cubic SrNaIn2 (Fm-3m) was studied in DFT-r2SCAN, where its unit cell volume equals 476.2 Å³ and its number of formula units Z equals 4.

Within WC, monoclinic Sc4Ga3AlN8 (Cm) is found to have a conventional cell volume (32 atoms) of 328.8 Å³.

fcc Pd was studied in PW91, where its unit cell volume (4 atoms) equals 61.45 Å³.

Within DFT-PBEsol, orthorhombic TiO2 (Pnma) is found to have a conventional cell volume of 197.6 Å³, a number of formula units Z of 4 and a volume per atom of 16.46 Å³.

tetragonal CaF2 (P4_2/mnm) was studied in r²SCAN+U, where its unit cell volume (6 atoms) equals 95.04 Å³.

Within DFT-r2SCAN, orthorhombic Sr3Ga3Al2 (Pnma) is found to have a cell volume V of 841.9 Å³ and a number of formula units Z of 4.

ZnSeO3 (Pbca) was studied in revPBE (remark: it relaxed far from the starting structure), where its unit cell volume equals 690.0 Å³ and its number of formula units Z equals 8.

Within DFT-r2SCAN, SrCd6Zn4 (P-6m2) is found to have a cell volume V of 229.9 Å³ and a number of atoms in the cell of 11.

hexagonal SnTe (P6_3/mmc) was studied in DFT (LDA), where its unit-cell volume equals 121.7 Å³ and its number of formula units Z equals 2.

NbMn6Ge6 (Immm) was studied in DFT-r2SCAN, where its unit cell volume equals 363.2 Å³ and its number of formula units Z equals 2.

Within PET-OMAD-S (machine-learned potential), monoclinic InGa2AlAs3N (Cm) is found to have a conventional cell volume of 329.8 Å³, a number of atoms in the cell of 16 and a volume per atom of 20.61 Å³.

Within PET-OMat-S (machine-learned potential), CaCoO2 (Cmmm) is found to have a unit cell volume (Z = 4) of 197.8 Å³.

Within OFR2, tetragonal BeCu2GeTe4 (I-4) is found to have a unit-cell volume (Z = 2) of 400.6 Å³.

Within PBEsol+D3(BJ), orthorhombic CdHg3SeTe3 (Amm2) is found to have a unit cell volume (16 atoms) of 507.9 Å³ and a volume per atom of 31.75 Å³.

Within DFT-PBE, ZB GaAs is found to have a cell volume V of 189.5 Å³ and a number of atoms in the cell of 8.

Within DFT-r2SCAN, rhombohedral Cd2BiCl (R-3m) is found to have a cell volume V (hexagonal axes) of 337.3 Å³ and a number of atoms in the cell of 12.